Simulation summary

compound; symmetry; case; theory; result
Ga2 Zn1; I4/mcm, #140; -; LDA; DOS within ~0.2 eV of E_F 0.338 states/eV per atom
Os1 Se2; P4₂/mnm, #136; -; PW91; DOS within ~0.2 eV of E_F 0.364 states/eV per atom
N2 Nb1 Ta1; P4/mmm, #123; lattice parameters set to TaNbC₂ values; GGA-PBEsol; "DOS within ~0.2 eV of E_F 0.493 states/eV per atom; direction-averaged ω_p 9.852 eV; intraband plasma energy for polarisation parallel to the basal plane 10.02 eV; ħω_p,c 9.518 eV; direction-averaged ρλ 4.926 10⁻¹⁶ Ω m²; resistivity–mean free path product in the basal plane 4.784 10⁻¹⁶ Ω m²"
Al1 C1 Mo1 Nb1; P6̄m2, #187; -; r²SCAN; "DOS within ~0.2 eV of E_F 0.403 states/eV per atom; G_H 125.7 GPa; isotropic Young's modulus in the Voigt–Reuss–Hill (VRH) scheme 309.8 GPa; C11 342.6 GPa; C12 83.02 GPa; C13 142.2 GPa"